Computed values

Ag₂In₄Sn (Cm, No. 8)
functional: r²SCAN
shortest Ag–In distance: 2.78 Å
closest Ag–Ag contact distance: 2.84 Å
shortest Ag–Sn distance: 2.85 Å
shortest In–Sn distance: 2.93 Å

RbNaPaBr6 (P-31c)
functional: r2SCAN+rVV10
shortest Pa–Br distance: 2.81 Å
shortest Na–Br distance: 2.94 Å
shortest Rb–Br distance: 3.36 Å

Ba₂CrO₄ (Pnma, No. 62)
functional: r2SCAN+U
shortest Cr–O distance: 1.75 Å
shortest Ba–O distance: 2.59 Å

Bi₂(SeO₃)₃ (P2₁/c, No. 14)
functional: r²SCAN
shortest Se–O distance: 1.70 Å
shortest Bi–O distance: 2.25 Å